According to r²SCAN+rVV10 with HSE06 band edges, the point defect Se_Cd in ordered Mg0.2Cd0.8Se (I-4) has a transition level above valence band (+2/+1) of 0.29 eV, a transition level below conduction band (+2/+1) of 1.65 eV, a transition level above valence band (+1/0) of 0.61 eV, a transition level below conduction band (+1/0) of 1.33 eV, a transition level above valence band (0/-1) of 1.65 eV and a transition level below conduction band (0/-1) of 0.29 eV.

At the DD-r²SCANH level, Rb3K2CuAsP (R-3m) (ordered R-3m structure with 100% unlike-atom pairs) shows a calculated band gap of 2.03 eV.